[HSE06] tetragonal Tl2NiSiS4 in I4/mcm, tetragonal: computed E_g (direct) = 1.18 eV